L12 FePt3 (Pm-3m) by BEEF-vdW -> conventional cell volume 60.84 Å³, number of formula units Z 1, volume per atom 15.21 Å³
Cs5H2F3 (C2/m) by r2SCAN+rVV10 -> conventional cell volume (20 atoms) 584.0 Å³
OsAsTe (P21212) by r2SCAN -> conventional cell volume 241.0 Å³, number of formula units Z 4
TiRhCu2Al8 (P422) by PET-OMat-S (machine-learned potential) -> conventional cell volume 191.3 Å³, number of atoms in the cell 12
La4Au3Sn (Pmm2) by r2SCAN -> conventional cell volume (8 atoms) 232.5 Å³, volume per atom 29.06 Å³
In3P2As (C222) by r2SCAN -> conventional cell volume (Z = 4) 639.3 Å³, volume per atom 26.64 Å³
Ca6In2O (Fm-3m) by SevenNet-0 (machine-learned potential) -> conventional cell volume 1026 Å³, number of atoms in the cell 36, volume per atom 28.50 Å³
Pa3Al (I4/mmm) by r2SCAN+rVV10 -> conventional cell volume (8 atoms) 179.4 Å³
Tl2PbO3 (Cmcm) by PBEsol -> conventional cell volume 460.0 Å³, number of formula units Z 4
Na4CuO3 (Cc) by r2SCANh -> conventional cell volume (32 atoms) 457.9 Å³
La6MoO12 (R-3) by HSE06 -> conventional cell volume (hexagonal axes) 904.6 Å³, number of formula units Z 3, volume per atom 15.87 Å³
Ti3NbRu (R3m) by MS0 -> conventional cell volume (hexagonal axes) 241.0 Å³, number of atoms in the cell 15
foordite SnNb2O6 by PBEsol -> conventional cell volume (Z = 4) 463.8 Å³
Cs5Br4F (I4) by r2SCAN+rVV10 -> conventional cell volume 852.2 Å³, number of atoms in the cell 20
Sr7Bi16TiO48 (C2/m) by HSE06 -> conventional cell volume (Z = 2) 2216 Å³, volume per atom 15.39 Å³
AlInN2 (P3m1) by PBE -> conventional cell volume (4 atoms) 53.04 Å³, volume per atom 13.26 Å³
monoclinic LiBO2 by r2SCAN -> conventional cell volume 146.2 Å³, number of formula units Z 4, volume per atom 9.135 Å³
antifluorite Mg2Si by PBEsol -> conventional cell volume 253.1 Å³, number of atoms in the cell 12, volume per atom 21.09 Å³
BaPtZn (Pnma) by r2SCAN -> conventional cell volume (Z = 4) 306.2 Å³
diamond-cubic Ge by AM05 -> conventional cell volume 183.6 Å³, number of atoms in the cell 8
RbK2BiSe3 (P213) by r2SCAN+rVV10 -> conventional cell volume (28 atoms) 948.1 Å³
CaMgGe (P63/mmc) by PBEsol -> conventional cell volume 135.6 Å³, number of atoms in the cell 6
Li3Mg3GaPb2 (P-62m) by r2SCAN -> conventional cell volume (9 atoms) 189.8 Å³, volume per atom 21.09 Å³
Pb2CdBi2 (I4/mmm) by PET-OMAD-S (machine-learned potential) -> conventional cell volume 351.0 Å³, number of formula units Z 2, volume per atom 35.10 Å³